formula & symmetry & expt. & theory & result \\
\hline
MgGa$_{2}$GeO$_{6}$ & R3, no. 146 & - & r²SCAN & electron effective mass for density of states calculations 0.30 m_e; electron effective mass in the lightest direction 0.31 m_e; maximum directional electron effective mass 0.31 m_e; energy separation to the next conduction band at the CBM 3.86 eV; m*$_{DOS}$,h 8.00 m_e; lowest hole effective mass in any crystal direction 2.56 m_e \\
V3OBr6 & C2/m & - & r2SCAN+rVV10 & electron effective mass for density of states calculations 15.57 m_e; electron effective mass in the lightest direction 14.17 m_e; energy separation to the next conduction band at the CBM 0.11 eV; m*$_{DOS}$,h 6.07 m_e; lowest hole effective mass in any crystal direction 2.31 m_e; energy separation to the next band at the valence band maximum 0.11 eV \\
ZrIrBi & F$\bar{4}$3m, no. 216 & - & r2SCAN+D4 & electron effective mass for density of states calculations 0.10 m_e; minimum CB to CB+1 separation ΔE$_{min}$ around the CBM 2.34 eV; electron effective mass in the lightest direction 0.11 m_e; maximum directional electron effective mass 0.11 m_e; energy separation to the next conduction band at the CBM 2.50 eV; m*$_{DOS}$,h 1.76 m_e \\
CuZrTaS$_{5}$ & Cmc2$_{1}$, no. 36 & - & r2SCAN+rVV10 & electron effective mass for density of states calculations 1.73 m_e; electron effective mass in the lightest direction 0.21 m_e; maximum directional electron effective mass 10.4 m_e; energy separation to the next conduction band at the CBM 0.06 eV; m*$_{DOS}$,h 0.84 m_e; lowest hole effective mass in any crystal direction 0.20 m_e \\
high-pressure orthorhombic iron tetraphosphide & - & - & r²SCAN & electron effective mass for density of states calculations 1.262 m_e; electron effective mass in the lightest direction 0.45 m_e; maximum directional electron effective mass 1.30 m_e; energy separation to the next conduction band at the CBM 0.12 eV; m*$_{DOS}$,h 1.821 m_e; lowest hole effective mass in any crystal direction 0.732 m_e \\
Tl2SrS2 & R-3m & - & r²SCAN & electron effective mass for density of states calculations 2.79 m_e; electron effective mass in the lightest direction 1.00 m_e; maximum directional electron effective mass 1.02 m_e; energy separation to the next conduction band at the CBM 0.32 eV; m*$_{DOS}$,h 0.42 m_e; lowest hole effective mass in any crystal direction 0.25 m_e \\
cadmium hydroxychloride (Cd(OH)Cl) & P6$_{3}$mc, no. 186 & - & r2SCAN+rVV10 & electron effective mass for density of states calculations 0.32 m_e; electron effective mass in the lightest direction 0.32 m_e; maximum directional electron effective mass 0.33 m_e; energy separation to the next conduction band at the CBM 2.24 eV; m*$_{DOS}$,h 8.53 m_e; lowest hole effective mass in any crystal direction 1.84 m_e \\
Tl$_{2}$NiMnO$_{6}$ & R3, no. 146 & - & r2SCAN+U & electron effective mass for density of states calculations 0.21 m_e; minimum CB to CB+1 separation ΔE$_{min}$ around the CBM 1.42 eV; electron effective mass in the lightest direction 0.33 m_e; maximum directional electron effective mass 0.36 m_e; energy separation to the next conduction band at the CBM 1.59 eV; m*$_{DOS}$,h 2.69 m_e \\
BaSnN$_{2}$ & R$\bar{3}$m, no. 166 & - & r²SCAN & electron effective mass for density of states calculations 1.15 m_e; electron effective mass in the lightest direction 0.44 m_e; maximum directional electron effective mass 0.61 m_e; energy separation to the next conduction band at the CBM 1.93 eV; m*$_{DOS}$,h 7.85 m_e; lowest hole effective mass in any crystal direction 0.50 m_e \\
TlSbS2 & Cm & - & r²SCAN & electron effective mass for density of states calculations 0.22 m_e; electron effective mass in the lightest direction 0.18 m_e; maximum directional electron effective mass 0.38 m_e; energy separation to the next conduction band at the CBM 1.48 eV; m*$_{DOS}$,h 0.29 m_e; lowest hole effective mass in any crystal direction 0.23 m_e \\
AgInTe2 & I-42d & - & r2SCAN+rVV10 & electron effective mass for density of states calculations 0.07 m_e; electron effective mass in the lightest direction 0.07 m_e; maximum directional electron effective mass 0.08 m_e; energy separation to the next conduction band at the CBM 1.60 eV; m*$_{DOS}$,h 0.57 m_e; lowest hole effective mass in any crystal direction 0.39 m_e \\
CsHgBrCl$_{2}$ & P3$_{2}$21, no. 154 & - & r2SCAN+rVV10 & electron effective mass for density of states calculations 0.55 m_e; electron effective mass in the lightest direction 0.54 m_e; maximum directional electron effective mass 0.56 m_e; energy separation to the next conduction band at the CBM 2.13 eV; m*$_{DOS}$,h 2.71 m_e; lowest hole effective mass in any crystal direction 1.23 m_e \\
AgHgSI & P2$_{1}$2$_{1}$2$_{1}$, no. 19 & - & r2SCAN+rVV10 & electron effective mass for density of states calculations 0.30 m_e; electron effective mass in the lightest direction 0.23 m_e; maximum directional electron effective mass 0.36 m_e; energy separation to the next conduction band at the CBM 1.13 eV; m*$_{DOS}$,h 4.18 m_e; lowest hole effective mass in any crystal direction 0.83 m_e \\
ZrBr2 & P63/mmc & - & r²SCAN & electron effective mass for density of states calculations 2.09 m_e; electron effective mass in the lightest direction 0.65 m_e; maximum directional electron effective mass 0.65 m_e; energy separation to the next conduction band at the CBM 0.60 eV; m*$_{DOS}$,h 1.39 m_e; lowest hole effective mass in any crystal direction 0.48 m_e \\
In$_{2}$PSBr & P3m1, no. 156 & - & r2SCAN+rVV10 & electron effective mass for density of states calculations 0.17 m_e; electron effective mass in the lightest direction 0.16 m_e; maximum directional electron effective mass 0.21 m_e; energy separation to the next conduction band at the CBM 1.76 eV; m*$_{DOS}$,h 2.15 m_e; lowest hole effective mass in any crystal direction 0.71 m_e \\
KCdAs & P4/nmm, no. 129 & - & r2SCAN+rVV10 & electron effective mass for density of states calculations 0.11 m_e; electron effective mass in the lightest direction 0.10 m_e; maximum directional electron effective mass 0.16 m_e; energy separation to the next conduction band at the CBM 0.34 eV; m*$_{DOS}$,h 2.89 m_e; lowest hole effective mass in any crystal direction 0.34 m_e \\
Li$_{2}$PbSiO$_{4}$ & I$\bar{4}$2m, no. 121 & - & r²SCAN & electron effective mass for density of states calculations 2.57 m_e; electron effective mass in the lightest direction 0.73 m_e; maximum directional electron effective mass 0.99 m_e; energy separation to the next conduction band at the CBM 1.51 eV; m*$_{DOS}$,h 3.26 m_e; lowest hole effective mass in any crystal direction 0.83 m_e \\
TlYSe$_{2}$ & R$\bar{3}$m, no. 166 & - & r2SCAN+rVV10 & electron effective mass for density of states calculations 3.46 m_e; electron effective mass in the lightest direction 0.57 m_e; maximum directional electron effective mass 3.39 m_e; energy separation to the next conduction band at the CBM 0.12 eV; m*$_{DOS}$,h 0.31 m_e; lowest hole effective mass in any crystal direction 0.17 m_e \\
Hg2TeO3 & Pma2 & - & r2SCAN+rVV10 & electron effective mass for density of states calculations 0.64 m_e; electron effective mass in the lightest direction 0.55 m_e; maximum directional electron effective mass 0.92 m_e; energy separation to the next conduction band at the CBM 0.27 eV; m*$_{DOS}$,h 1.15 m_e; lowest hole effective mass in any crystal direction 0.48 m_e \\
ordered TlI$_{0.5}$Br$_{0.5}$ & Cmcm, no. 63 & - & r2SCAN+rVV10 & electron effective mass for density of states calculations 0.63 m_e; electron effective mass in the lightest direction 0.40 m_e; maximum directional electron effective mass 0.43 m_e; energy separation to the next conduction band at the CBM 0.46 eV; m*$_{DOS}$,h 1.13 m_e; lowest hole effective mass in any crystal direction 0.29 m_e \\
AuCrS2 & #166 & - & r²SCAN & electron effective mass for density of states calculations 2.12 m_e; electron effective mass in the lightest direction 0.52 m_e; maximum directional electron effective mass 0.75 m_e; energy separation to the next conduction band at the CBM 0.77 eV; m*$_{DOS}$,h 1.13 m_e; lowest hole effective mass in any crystal direction 0.49 m_e \\
cubic perovskite strontium metasilicate & - & - & r²SCAN & electron effective mass for density of states calculations 0.34 m_e; electron effective mass in the lightest direction 0.34 m_e; maximum directional electron effective mass 0.34 m_e; energy separation to the next conduction band at the CBM 2.65 eV; m*$_{DOS}$,h 4.28 m_e; lowest hole effective mass in any crystal direction 1.58 m_e \\
Hg$_{3}$As$_{4}$O$_{12}$ & P$\bar{3}$1m, no. 162 & - & r2SCAN+rVV10 & electron effective mass for density of states calculations 0.23 m_e; electron effective mass in the lightest direction 0.18 m_e; maximum directional electron effective mass 0.26 m_e; energy separation to the next conduction band at the CBM 2.42 eV; m*$_{DOS}$,h 2.76 m_e; lowest hole effective mass in any crystal direction 0.60 m_e \\
AlSn$_{2}$TaO$_{8}$ & P2, no. 3 & - & r²SCAN & electron effective mass for density of states calculations 0.44 m_e; electron effective mass in the lightest direction 0.39 m_e; maximum directional electron effective mass 0.51 m_e; energy separation to the next conduction band at the CBM 0.76 eV; m*$_{DOS}$,h 6.47 m_e; lowest hole effective mass in any crystal direction 1.35 m_e \\
NaSbSe2 & C2/c & - & r²SCAN & electron effective mass for density of states calculations 1.27 m_e; electron effective mass in the lightest direction 0.20 m_e; maximum directional electron effective mass 4.70 m_e; energy separation to the next conduction band at the CBM 0.14 eV; m*$_{DOS}$,h 0.40 m_e; lowest hole effective mass in any crystal direction 0.26 m_e \\
LiPbSeBr & P4/nmm, no. 129 & - & r²SCAN & electron effective mass for density of states calculations 0.96 m_e; electron effective mass in the lightest direction 0.17 m_e; maximum directional electron effective mass 2.05 m_e; energy separation to the next conduction band at the CBM 0.03 eV; m*$_{DOS}$,h 1.26 m_e; lowest hole effective mass in any crystal direction 0.15 m_e \\
Tl2HfBr6 & Fm-3m & - & r2SCAN+rVV10 & electron effective mass for density of states calculations 3.72 m_e; electron effective mass in the lightest direction 1.61 m_e; maximum directional electron effective mass 1.61 m_e; energy separation to the next conduction band at the CBM 0.00 eV; m*$_{DOS}$,h 6.91 m_e; lowest hole effective mass in any crystal direction 1.29 m_e \\
α-cadmium orthotellurate & - & - & r2SCAN+rVV10 & electron effective mass for density of states calculations 0.21 m_e; electron effective mass in the lightest direction 0.21 m_e; maximum directional electron effective mass 0.22 m_e; energy separation to the next conduction band at the CBM 3.34 eV; m*$_{DOS}$,h 5.36 m_e; lowest hole effective mass in any crystal direction 2.77 m_e \\
double perovskite WCdSr2O6 & P21/c & - & r²SCAN & electron effective mass for density of states calculations 2.13 m_e; electron effective mass in the lightest direction 1.39 m_e; maximum directional electron effective mass 5.38 m_e; energy separation to the next conduction band at the CBM 0.16 eV; m*$_{DOS}$,h 4.95 m_e; lowest hole effective mass in any crystal direction 2.39 m_e \\
Cd$_{4}$AlPS$_{4}$ & I$\bar{4}$, no. 82 & - & r²SCAN & electron effective mass for density of states calculations 0.17 m_e; electron effective mass in the lightest direction 0.17 m_e; maximum directional electron effective mass 0.18 m_e; energy separation to the next conduction band at the CBM 2.87 eV; m*$_{DOS}$,h 4.18 m_e; lowest hole effective mass in any crystal direction 1.65 m_e \\
NaLiCdO$_{2}$ & P3m1, no. 156 & - & r²SCAN & electron effective mass for density of states calculations 0.30 m_e; electron effective mass in the lightest direction 0.27 m_e; maximum directional electron effective mass 0.33 m_e; m*$_{DOS}$,h 4.89 m_e; lowest hole effective mass in any crystal direction 2.46 m_e; hole effective mass in the heaviest direction 6.23 m_e \\
germanium telluride (GeTe) & Pnma, no. 62 & GeTe (R3m): hole mass 0.3 m_e (2e+20 carriers per cm³, density-of-states) & r2SCAN+rVV10 & electron effective mass for density of states calculations 0.80 m_e; electron effective mass in the lightest direction 0.09 m_e; maximum directional electron effective mass 1.59 m_e; energy separation to the next conduction band at the CBM 1.92 eV; m*$_{DOS}$,h 0.50 m_e; lowest hole effective mass in any crystal direction 0.16 m_e \\